DFT results

r²SCANh predicts that Cd15Be4InS20 [P1] has a calculated band-gap energy of 0.68 eV.
r²SCAN+rVV10 predicts that a (101) slab of stannite-type Cu2CdSiTe4 (half a plane of Cd termination above Te, from the bulk band edges) has a surface ionisation energy of 4.78 eV.
r2SCAN predicts that the 193Ir Mössbauer spectrum of Ti5Ir6Al [Immm] has an average isomer shift relative to Ir metal of 1.01 mm/s.
r²SCAN+U shifted to the HSE06 gap predicts that NaMn(AsO4)(CO3) [No. 4] has an index of refraction at 589 nm along a principal axis tilted 13° from a of 1.80, a refractive index along the b axis at 589 nm of 1.81 and a RI at 589 nm (14° from the c axis) of 2.05.
r2SCAN gives Y4ScRu5 [No. 123] a second-order elastic constant C11 of 222 GPa, a second-order elastic constant C12 of 72.9 GPa, a second-order elastic constant C13 of 73.7 GPa, a second-order elastic constant C33 of 225 GPa, a second-order elastic constant C44 of 37.3 GPa and a second-order elastic constant C66 of 37.6 GPa.
r2SCAN gives La2Ru2Al3 [No. 12] an average QTAIM charge of La of 1.28 e, an average QTAIM charge of Ru of -2.81 e and an average QTAIM charge of Al of 1.02 e.
BEEF-vdW predicts that CaTl2SnSe4 [I-42m] has a conduction-band effective mass of 0.59 m0.
HSE06 predicts that Hf2O3 [No. 12] (uniaxially strained by -0.75% along [010]) has a density of states within about 0.2 eV of the Fermi energy of 0.246 states/eV per atom.
HSE06 gives Sr2NiTeO6 [No. 225] a largest magnitude of the magnetisation integrated over one Ni-centred atomic sphere of 1.72 Bohr magnetons.
r2SCAN predicts that Zr2Ni3AgAl2 [No. 156] has a colour parameter L* of 75, a CIELAB red-green coordinate a* of -4, a b* (CIELAB color) of 0.00 and a CIELAB chroma C* of 4.
r2SCAN gives Li4PdPtH4 [P4/mmm] a Pt–H nearest-neighbor distance of 1.65 angstrom, a Pd–H nearest-neighbor distance of 1.67 angstrom and a Li–H nearest-neighbor distance of 1.96 angstrom.
r2SCAN gives LiNdP4O12 [No. 15] an n-type DOS effective mass of 0.57 m0, a CB effective density of states at 300 K of 1.1e+19 cm⁻³, an energy separation to the next conduction band of 0.22 eV, a hole eff. mass of 40 m0, a density of states effective mass of holes of 21 m0 and an effective DOS Nv (T = 300 K) of 2.5e+21 cm⁻³.
r²SCAN+rVV10 shifted to the HSE06 gap gives FrZnBr3 [No. 12] an index of refraction at 589 nm along a principal axis tilted 39° from a of 1.79, a refractive index along the b axis at 589 nm of 1.83 and a RI at 589 nm (39° from the c axis) of 1.83.
r2SCAN gives Mg2RhAu [No. 123] (remark: metallic, and in good metals electrons carry most of the heat) an electronic thermal conductivity κe at 300 K estimated using the Wiedemann-Franz law of 120 W m⁻¹ K⁻¹, a ratio of bulk modulus to shear modulus of 2.08, a speed of longitudinal sound waves of 4.53 km s⁻¹, a transverse wave speed cT of 2.45 km s⁻¹, a Debye velocity of 2.74 km s⁻¹, a ΘD of 325 K and a glass limit of κ_lat of 0.83 W m⁻¹ K⁻¹.
r²SCAN+rVV10 with HSE06 band edges predicts that InVO4(010) (Cmcm)/SrNb2O6(101) (P21/c) has a valence-band offset (film minus the substrate) of -0.20 eV and a conduction-band offset (film minus the substrate) of -0.06 eV.
r2SCAN gives MgZr6Rh5 [No. 71] a bare Drude plasma energy of 3.22 eV, a smallest eigenvalue of the unscreened plasma frequency tensor of 2.83 eV, a first (lowest) plasmon energy of 12.70 eV, a plasmonic figure of merit −ε′/ε″ at 633 nm of 0.20, a solar absorptance αs (opaque) of 40 % and a visible transmittance T_vis at a film thickness of 10 nm of 32 %.
r2SCAN predicts that CsCa(CO3)F [No. 189] has an in-plane (ab) electron effective mass of 0.56 m0 and a conduction-band effective mass along c of 0.60 m0.
r²SCAN+rVV10 gives Pnma CaZrO3(010) on Fm-3m Pt(100) (remark: it rests on a soft mode; this method missed its lab check) a total (electronic + ionic) out-of-plane dielectric constant of the film of 47.0.
r²SCAN+U+rVV10 gives RbCrI3 [C2/c] a mean-field ordering temperature of 29 K, a Weiss constant θ of -29 K and a width of the magnon spectrum of 3.8 meV.
r2SCAN gives Sr3Pd7Au2 [No. 166] a bare Drude plasma energy of 2.87 eV, a smallest eigenvalue of the unscreened plasma frequency tensor of 2.72 eV, a plasmonic figure of merit −ε′/ε″ at 633 nm of 0.19, a solar absorptance αs (opaque) of 44 %, a visible transmittance T_vis at a film thickness of 10 nm of 26 % and a hyperbolic bandwidth of 0.00 eV.
r²SCAN+U shifted to the HSE06 gap gives Mg3Ni3MnO8 [R-3m] a direct-transition absorption onset at α = 1 × 10⁴ cm⁻¹ of 3.71 eV, a calculated onset energy in excess of the band gap Eg of 0.26 eV, a direct-transition absorption onset at α = 10 × 10⁴ cm⁻¹ of 4.38 eV, a direct contribution to the absorption coefficient at 589 nm of 0.00 per μm and an ideal solar cell efficiency η (thickness L = 0.5 μm, direct absorption) of 0.5 %.
r2SCAN gives BaBiVO5 [No. 2] a frequency of the strongest IR mode of 724 cm⁻¹, an IR intensity of the most intense mode of 1953 km/mol, a total integrated IR intensity of 7123 km/mol and a maximum polar LO phonon wavenumber of 912 cm⁻¹.
PBEsol predicts that ZrIrPtAu [No. 47] has an average volume per atom of 16.2 A^3/atom.
r²SCAN with HSE06 band edges predicts that Ti on Sr's site in tetragonal SrTiO3 [I4/mcm] (in the growth that favours it most) (remark: further charges may be stable; By its imaginary polar vibration the perfect crystal would distort at 0 K, and these numbers are for the undistorted form) has an E_form at the VBM (q = +2) of -4.47 eV and an E_form at the VBM (q = +1) of -1.73 eV.